DFT results

Q: What does r2SCAN give for PtBeSi (Pnma)?
A: The volume is 12.6 Å³/atom.